{"formula": "Sc4RhCo2Hg", "sg": "R-3m", "case": "-2.4% biaxial strain in the (0001) plane", "xc": "HSE12", "electronic DOS in a window of about ±0.2 eV centered on the Fermi energy [states/eV per atom]": 0.329, "near-E_F spin polarization [%]": 10.98, "largest atomic spin magnetic moment [μ_B]": 1.844}
{"formula": "SnSr2S3F2", "sg": "Pnma, #62", "case": "600 K", "xc": "r2SCAN meta-GGA", "upper cut-off frequency enclosing 50% of the integrated spectral thermal conductivity κ(ω) [1/cm]": 44, "upper cut-off frequency enclosing 90% of the integrated spectral thermal conductivity κ(ω) [1/cm]": 141}
{"formula": "RbAsP2O7", "sg": "P-1, #2", "xc": "HSE06, on the structure from r²SCAN, of the electrons alone, at long wavelengths", "HSE06 birefringence": 0.156, "n (HSE06)": 1.563}
{"formula": "Hf2N2Se", "sg": "P-3m1, #164", "case": "600 K", "xc": "r2SCAN meta-GGA", "median mean free path (MFP) of heat-conducting phonons [nm]": 15, "median v_g (heat carriers) [km/s]": 2.3, "median phonon scattering time for heat-carrying modes [ps]": 6.8}
{"formula": "molybdenum oxytrichloride", "sg": "P21/c, #14", "xc": "r²SCAN+U+rVV10", "convex hull distance ΔE_hull [meV atom⁻¹]": 27, "volumetric mass density [g/cm³]": 3.17, "lab value": "density 3.151 g/cm³ (monoclinic, single crystal, X-ray density, X-ray diffraction)"}
{"formula": "scheelite-type europium(II) tungstate", "xc": "RPBE", "remark": "of the electrons alone, at long wavelengths", "optical index n": 2.78, "birefringence": 0.164}
{"formula": "RbSb2O4(PO4)", "sg": "C2/c", "xc": "r2SCAN meta-GGA", "single-crystal elastic constant C46 [GPa]": 1.5}
{"formula": "bixbyite lutetia", "case": "p-type transport", "xc": "r²SCAN+SOC", "maximum PF/τ at room temperature [×10¹⁰ W/(m K² s)]": 4.5, "maximum PF/τ at 600 K [×10¹⁰ W/(m K² s)]": 6.3, "maximum PF/τ at 900 K [×10¹⁰ W/(m K² s)]": 7.0}
{"formula": "Al4Rh3Ru", "sg": "Pmmm, #47", "case": "neutral antisite Ru on the Rh sublattice (Ru_Rh) (site 1 of 2), 32-site supercell", "xc": "rev-vdW-DF2", "electronic DOS in a window of about ±0.4 eV centered on the Fermi energy [states/eV per atom]": 0.246}
{"formula": "Sc6P2Se3S", "sg": "C2/m, #12", "xc": "r2SCAN meta-GGA", "mean Bader effective charge Q_B of Sc [e]": 1.65, "mean Bader effective charge Q_B of P [e]": -1.98, "mean Bader effective charge Q_B of Se [e]": -1.43, "mean Bader effective charge Q_B of S [e]": -1.63}
{"formula": "MnCsOSe", "sg": "P4/nmm, #129", "xc": "PBEsol+DMFT", "remark": "not the ground state", "calculated energy gap [eV]": 0.0}
{"formula": "PaTe2Br2", "sg": "C2/m, #12", "xc": "r²SCAN+rVV10", "protactinium 6d density of states at the Fermi energy per eV per protactinium atom": 0.067, "protactinium 5f density of states at the Fermi energy per eV per protactinium atom": 1.40, "tellurium 5s density of states at the Fermi energy per eV per tellurium atom": 0.014, "tellurium 5p density of states at the Fermi energy per eV per tellurium atom": 0.18, "bromine 4p density of states at the Fermi energy per eV per bromine atom": 0.031}